First-principles data

PBEsol gives Ga6AsSb5 (space group R3, rhombohedral) a volume of the unit cell (hexagonal axes) of 988.8 Å³ and a number of atoms in the cell of 36.
PBEsol predicts that Zr2CN (space group P-3m1, trigonal) has a volume of the unit cell (4 atoms) of 49.10 Å³ and a volume per atom of 12.27 Å³.
Stillinger-Weber (force field) gives CdZnS2 (space group P-4m2, tetragonal) a volume of the unit cell of 88.63 Å³ and a number of atoms in the cell of 4.
r²SCAN+D3(BJ) predicts that Ba2BiSb3O8 (space group Cm) has a volume of the unit cell (28 atoms) of 568.9 Å³ and a volume per atom of 20.32 Å³.
HSE06+D3 gives CH4N2Se (space group Pnma) a volume of the unit cell of 390.0 Å³ and a number of atoms in the cell of 32.
r2SCAN gives BaCr10S16 (space group P-1, triclinic) a volume of the unit cell (27 atoms) of 512.5 Å³.
r²SCAN+rVV10 predicts that YCu2ScTe4 (space group P2/m, monoclinic) has a volume of the unit cell (8 atoms) of 214.3 Å³.
HSE06 predicts that Sc4PtNi2Ga (space group R-3m, rhombohedral) has a volume of the unit cell (hexagonal axes, 24 atoms) of 410.1 Å³.